First-principles data

Task: estimate the r²SCAN result for Mg3 Sc1 Y4 (space group P4/mmm, tetragonal).
Answer: formation energy relative to the convex hull 22 meV per atom, E$_{coh}$ 3.27 eV per atom, DOS at E$_{F}$ 1.10 per eV per atom, bare electronic specific heat coefficient γ 20.80 mJ/(mol K²) and volumetric mass density 3.49 g/cm³

Q: What does first-order quasi-harmonic phonons in HSE06 (with r2SCAN's k-mesh correction) give for chalcopyrite BeGeN$_{2}$?
A: The coefficient of linear thermal expansion α$_{L}$ at 300 K, averaged over directions (HSE06 hybrid functional) is 3.7 ppm/K, the mean linear thermal expansion coefficient from 300 to 1000 K calculated with HSE06 is 6.0 ppm/K, the HSE06-calculated mean Grüneisen constant at 300 K is 0.88, the HSE06 thermal pressure coefficient at 300 K is 2.30 MPa/K, the HSE06 bulk modulus (Reuss average) at 300 K is 206.1 GPa and the isobaric molar heat capacity at 300 K using the HSE06 hybrid functional is 58.0 J/(mol K).

Q: What does r2SCAN+rVV10 give for amorphous 71.8HfO$_{2}$·28.2Al$_{2}$O$_{3}$ (remark: a learned potential made the glass)?
A: The phonon entropy at 300 K is 2.09 k_B per atom and the phonon zero-point energy is 76.9 meV per atom.

Q: What does r²SCAN give for Ga1 Ir2 Si1 Y1 (space group P4/nmm, tetragonal)?
A: The formation energy relative to the convex hull is 0.0 meV per atom, the E$_{coh}$ is 6.22 eV per atom, the DOS at E$_{F}$ is 0.54 per eV per atom, the bare electronic specific heat coefficient γ is 6.35 mJ/(mol K²), the volumetric mass density is 11.09 g/cm³ and the E$_{form}$ (SOC) is -1.028 eV per atom.

Q: What does r2SCAN, harmonic give for Al2 Li2 O16 Te1 W3 (space group P2, monoclinic)?
A: The ω$_{upper}$/ω$_{lower}$ of the lowest phonon gap (r2SCAN, 1 if none) is 1, the ZPVE (r²SCAN) is 80.1 meV per atom and the harmonic vibrational entropy at 298 K from r2SCAN is 367 J/(mol K).

Q: What does r²SCAN give for PrCoGe3 (space group I4mm)?
A: The formation energy relative to the convex hull is 0.0 meV per atom, the DOS at E$_{F}$ is 0.34 per eV per atom, the bare electronic specific heat coefficient γ is 4.00 mJ/(mol K²) and the volumetric mass density is 7.58 g/cm³.

Q: What does r2SCAN+U give for Ag2 Cu1 Mn1 O4 (space group P2/m, monoclinic)?
A: The heat capacity C$_{v}$ at 50 K is 34.4 J/(mol K), the heat capacity C$_{v}$ at 100 K is 73.6 J/(mol K), the heat capacity C$_{v}$ at 200 K is 128.8 J/(mol K), the heat capacity C$_{v}$ at 298 K is 158.4 J/(mol K), the heat capacity C$_{v}$ at 600 K is 187.2 J/(mol K) and the heat capacity C$_{v}$ at 1000 K is 195.2 J/(mol K).

Q: What does r²SCAN give for Al16 Hf6 Pd7 (space group Fm-3m, cubic)?
A: The formation energy relative to the convex hull is 0.0 meV per atom, the E$_{coh}$ is 5.04 eV per atom, the DOS at E$_{F}$ is 0.22 per eV per atom, the bare electronic specific heat coefficient γ is 15.4 mJ/(mol K²), the volumetric mass density is 8.00 g/cm³ and the E$_{form}$ (SOC) is -0.749 eV per atom.

Task: estimate the PBEsol+DMFT result for Mo1 Pt3 Zn2 (space group P4/mmm, tetragonal).
Answer: γ 7.206 mJ/(mol K²)

Task: estimate the PBEsol+DMFT result for Pt2Mo-type VNi$_{2}$ (space group Immm, orthorhombic) (-1.6% biaxial strain in the (010) plane).
Answer: γ 8.142 mJ/(mol K²)

Q: What does r2SCAN+U give for B1 Cr1 O4 Pb1 (space group Pnma, orthorhombic)?
A: The heat capacity C$_{v}$ at 50 K is 21.7 J/(mol K), the heat capacity C$_{v}$ at 100 K is 47.6 J/(mol K), the heat capacity C$_{v}$ at 200 K is 90.3 J/(mol K), the heat capacity C$_{v}$ at 298 K is 116.9 J/(mol K), the heat capacity C$_{v}$ at 600 K is 151.9 J/(mol K) and the heat capacity C$_{v}$ at 1000 K is 165.2 J/(mol K).

Task: estimate the r²SCAN result for In2 Sc1 Zr1 (space group P4/mmm, tetragonal).
Answer: formation energy relative to the convex hull 2 meV per atom, E$_{coh}$ 4.12 eV per atom, DOS at E$_{F}$ 0.57 per eV per atom, bare electronic specific heat coefficient γ 5.36 mJ/(mol K²) and volumetric mass density 6.88 g/cm³

Experiment gives Be13 Mg1 (Fm-3c) a density of 1.79 g/cm³ (298 K).
Task: estimate the r²SCAN result for Be13 Mg1 (space group Fm-3c, cubic).
Answer: formation energy relative to the convex hull 0.0 meV per atom, E$_{coh}$ 3.65 eV per atom, DOS at E$_{F}$ 0.10 per eV per atom, bare electronic specific heat coefficient γ 3.4 mJ/(mol K²) and volumetric mass density 1.83 g/cm³

Q: What does r2SCAN+rVV10 give for BaPdScSe3 (space group Pnma)?
A: The formation energy relative to the convex hull is 51 meV per atom, the E$_{coh}$ is 4.83 eV per atom, the DOS at E$_{F}$ is 0.30 per eV per atom, the bare electronic specific heat coefficient γ is 4.20 mJ/(mol K²) and the volumetric mass density is 5.86 g/cm³.

In experiments on NiO (Fm-3m), the linear thermal expansion coefficient is 14 10⁻⁶/K and the standard entropy is 38.07 J/(mol K) (298 K). In experiments on NiO (trigonal, R-3m), the Grüneisen parameter is 1.391 (single crystal, 296 K, ultrasonic pulse). In experiments on NiO (α), the heat capacity is 44.32 J/(mol K) (298.15 K).
Task: estimate the r²SCAN result for NiO (space group P42/mmc).
Answer: α$_{V}$/3 (300 K) 4.836 ppm/K, mean Gruneisen parameter ⟨γ⟩ (300 K) 0.970, heat capacity at constant pressure (300 K) 36.14 J/(mol K) and S(298.15 K) 31.70 J/(mol K)

Task: estimate the r²SCAN result for YCuZn (space group C2/m).
Answer: formation energy relative to the convex hull 6 meV per atom, E$_{coh}$ 3.51 eV per atom, DOS at E$_{F}$ 0.58 per eV per atom, bare electronic specific heat coefficient γ 4.08 mJ/(mol K²) and volumetric mass density 6.51 g/cm³